First-principles data

r2SCAN+SOC run on FeIr3 [Pm-3m] (remark: not the ground state; doubtful) finished: density of states within about 0.4 eV of the Fermi level = 1.093 states/eV per atom